DFT results

According to r2SCAN+U, the (01-12) surface plane of NiPdO3 [R-3] (terminated by 2 O over Ni) has a change in distance of the outermost O atoms from the slab midplane on relaxation of -0.05 Å.
According to r2SCAN, the (1 0 1) surface plane of La2Te4O11 [C2/c] (terminated by Te over O) has a change in distance of the outermost Te atoms from the slab midplane on relaxation of 0.02 Å.
At the r2SCAN level, the (0 0 1) surface plane of NbFeP [Pnma] (terminated by Fe over P) shows a change in distance of the outermost Fe atoms from the slab midplane on relaxation of -0.26 Å.
At the r2SCAN+rVV10 level, the (10-12) surface plane of GeAs4Se7 [P-3m1] (terminated by half a layer of GeSe over AsSe) shows a change in distance of the outermost Se atoms from the slab midplane on relaxation of -0.04 Å and a change in distance of the outermost Ge atoms from the slab midplane on relaxation of -0.07 Å.
At the r2SCAN level, the (1 1 2) surface plane of BaAl4 [I4/mmm] (terminated by Al over BaAl2) shows a change in distance of the outermost Al atoms from the slab midplane on relaxation of -0.19 Å.
At the r2SCAN level, the (1 0 1) surface plane of Sr3BCNCl2 [Pnma] (terminated by half a layer of Sr over C, half a layer of Sr and Cl) shows a change in distance of the outermost Sr atoms from the slab midplane on relaxation of -0.38 Å.
At the r2SCAN level, the (1 0 2) surface plane of SrCuSF [P4/nmm] (terminated by CuF over SrS) shows a change in distance of the outermost F atoms from the slab midplane on relaxation of 0.12 Å and a change in distance of the outermost Cu atoms from the slab midplane on relaxation of -0.49 Å.
At the r2SCAN level, the (100) surface of rock-salt TiC [Fm-3m] (ending in TiC over TiC) shows a change in distance of the outermost Ti atoms from the slab midplane on relaxation of -0.08 Å and a change in distance of the outermost C atoms from the slab midplane on relaxation of 0.02 Å.
At the r2SCAN level, the (1 0 -1) surface plane of BiTa3O9 [P21/m] (terminated by Bi over 2 O) shows a change in distance of the outermost Bi atoms from the slab midplane on relaxation of -0.11 Å.
According to r2SCAN+U, the (0001) surface of CoTiWO6 [P-31c] (ending in half a plane of Co over 3 O) has a change in distance of the outermost Co atoms from the slab midplane on relaxation of -0.70 Å.
According to r2SCAN, the (1 0 1) surface plane of LaPd2As2 [I4/mmm] (terminated by As over Pd) has a change in distance of the outermost As atoms from the slab midplane on relaxation of -0.06 Å.
At the r2SCAN level, the (1 1 2) surface plane of La3Pt2Si2N3 [I4/mmm] (terminated by Si over LaN) shows a change in distance of the outermost Si atoms from the slab midplane on relaxation of 0.03 Å.
According to r2SCAN, the (2 0 -1) surface plane of Ba3Bi2(PO4)4 [C2/c] (terminated by BiO over 3 O) has a change in distance of the outermost Bi atoms from the slab midplane on relaxation of -0.47 Å and a change in distance of the outermost O atoms from the slab midplane on relaxation of 0.06 Å.
According to r2SCAN, the (100) surface of LaAuO3 [Pbcm] (ending in LaO2 over O) has a change in distance of the outermost O atoms from the slab midplane on relaxation of -0.10 Å and a change in distance of the outermost La atoms from the slab midplane on relaxation of -0.22 Å.
At the r2SCAN level, the (0 0 1) surface plane of CaIrO4 [P21] (terminated by Ca over 2 O) shows a change in distance of the outermost Ca atoms from the slab midplane on relaxation of -0.32 Å.
At the r2SCAN level, the (1 0 0) surface plane of BaSrMg2 [Fm-3m] (terminated by half a layer of Mg over BaSr) shows a change in distance of the outermost Mg atoms from the slab midplane on relaxation of -0.04 Å.